DFT (r2SCAN) predicts that In3ZnCa2 (Cm, monoclinic) has a hull distance of 22 meV/atom, an E_coh of 2.65 eV/atom, an electronic density of states at the Fermi level N(EF) of 0.34 per eV per atom, an unrenormalized Sommerfeld coefficient γ0 of 4.80 mJ/(mol K²) and a crystal density of 5.33 g/cm^3.
r²SCAN+rVV10 gives Bi3Ga4As (R3m, rhombohedral) a hull distance of 57 meV/atom, an E_coh of 2.91 eV/atom, an electronic density of states at the Fermi level N(EF) of 0.07 per eV per atom, an unrenormalized Sommerfeld coefficient γ0 of 1.28 mJ/(mol K²), a crystal density of 6.97 g/cm^3 and a formation energy with SOC of -0.036 eV/atom.
DFT (r2SCAN) predicts that Au2Rh2Ca5 (Cmce, orthorhombic) has a hull distance of 52 meV/atom, an E_coh of 3.67 eV/atom, an electronic density of states at the Fermi level N(EF) of 0.42 per eV per atom, an unrenormalized Sommerfeld coefficient γ0 of 8.82 mJ/(mol K²), a crystal density of 5.98 g/cm^3 and a formation energy with SOC of -0.536 eV/atom.
DFT (r2SCAN) gives RuCo3Sc2 (P63/mmc, hexagonal) a hull distance of 6 meV/atom, an E_coh of 5.07 eV/atom, an electronic density of states at the Fermi level N(EF) of 0.81 per eV per atom, an unrenormalized Sommerfeld coefficient γ0 of 11.46 mJ/(mol K²) and a crystal density of 7.10 g/cm^3.
DFT (r2SCAN) predicts that Ca3Ag6Ga5 (Pmmn) has a hull distance of 38 meV/atom, an E_coh of 3.01 eV/atom, an electronic density of states at the Fermi level N(EF) of 0.36 per eV per atom, an unrenormalized Sommerfeld coefficient γ0 of 11.9 mJ/(mol K²) and a crystal density of 6.62 g/cm^3.
DFT (r2SCAN) gives Ga4CoLa (Cmcm, orthorhombic) a hull distance of 41 meV/atom, an E_coh of 3.82 eV/atom, an electronic density of states at the Fermi level N(EF) of 0.37 per eV per atom, an unrenormalized Sommerfeld coefficient γ0 of 5.16 mJ/(mol K²) and a crystal density of 7.28 g/cm^3.
DFT (r2SCAN) predicts that Ru5Zr2B2P (P4/mbm, tetragonal) has a hull distance of 0.0 meV/atom, an E_coh of 6.60 eV/atom, an electronic density of states at the Fermi level N(EF) of 0.35 per eV per atom, an unrenormalized Sommerfeld coefficient γ0 of 8.1 mJ/(mol K²) and a crystal density of 9.50 g/cm^3.
DFT (r2SCAN) gives La2Pd2Ga (C2/m) a hull distance of 52 meV/atom, an E_coh of 4.60 eV/atom, an electronic density of states at the Fermi level N(EF) of 0.78 per eV per atom, an unrenormalized Sommerfeld coefficient γ0 of 9.15 mJ/(mol K²) and a crystal density of 7.87 g/cm^3.